DFT results

r²SCAN gives Mg3Zn2Te5 (space group I-4m2) (+1.5% uniaxial strain along [001]) a mean transverse strain of -0.567 %.